First-principles data

Q: What does PBEsol give for B1 In1 Ti2 (P6_3/mmc, #194)?
A: The mean density of states in a window of roughly ±0.2 eV centred on EF is 0.618 states/eV per atom, the Voigt–Reuss–Hill shear modulus is 71.88 GPa, the aggregate Young's modulus Y (VRH) is 177.9 GPa, the elastic constant C11 is 216.5 GPa, the elastic constant C12 is 76.65 GPa and the elastic constant C13 is 53.98 GPa.

Task: estimate the HSE06 result for alpha-hafnium nitride bromide.
Answer: calculated minimum vertical gap between the valence and conduction bands 3.23 eV